{"compound": "X1-holmium monosilicate", "method": "r²SCAN", "number of electrons in occupied 5d states per Ho atom": 1.2, "band center ε_5d − E_VBM of occupied Ho states [eV]": -2.67, "number of electrons in occupied 3p states per Si atom": 0.9, "band center ε_3p − E_VBM of occupied Si states [eV]": -3.93, "number of electrons in occupied 2p states per O atom": 5.0, "band center ε_2p − E_VBM of occupied O states [eV]": -2.19}
{"compound": "Cu2I3 (010)", "space_group": "Cc", "system": "d_slab = 12.3 Å", "method": "HSE", "computed bandgap [eV]": 0.00}
{"compound": "Rh2V", "space_group": "Cmcm", "method": "r²SCAN", "site magnetic moment (max.) [μ_B]": 0.87, "saturation magnetisation μ_0M_s [T]": 0.14, "modulus of the electron spin polarization P(EF) [%]": 11, "energy change from FM to the most stable non-FM ordering [meV per magnetic atom]": 11}
{"compound": "BaMn2Ge2", "space_group": "I4/mmm", "system": "(101) surface, 11.5 Å film", "method": "GGA-PBEsol", "surface formation energy [J/m2]": 1.19}
{"compound": "Na4PbGe2S6", "space_group": "C2", "method": "r²SCAN", "computed smallest direct gap including spin–orbit coupling (SOC) [eV]": 2.22}
{"compound": "Ag5Au2Ga2", "space_group": "C2/m", "method": "r²SCAN", "plasma frequency [eV]": 6.90, "rms Fermi velocity ⟨v_F²⟩^(1/2) [×10⁵ m/s]": 10.6, "figure of merit ρ0λ [×10⁻¹⁶ Ω m²]": 11.4, "minimum plasma frequency [eV]": 5.83, "largest principal value of ωp [eV]": 7.81, "figure of merit ρλ along the optimal transport axis [×10⁻¹⁶ Ω m²]": 9.20}
{"compound": "GeSn2Te4", "space_group": "C2/m", "method": "optPBE-vdW", "volume [Å³ per atom]": 32.7}
{"compound": "lutetium monochloride (LuCl)", "space_group": "P-6m2", "system": "temperature: 300", "method": "r²SCAN", "four-phonon scattering fraction for heat-carrying modes at 300 K from the Boltzmann transport equation with r2SCAN [%]": 14.5, "thermal-conductivity-weighted median phonon mean free path at 300 K from r2SCAN BTE calculations [nm]": 7.9, "r2SCAN isotope effect P = (κ_pure − κ_nat)/κ_nat on the lattice thermal conductivity at 300 K [%]": 0.8}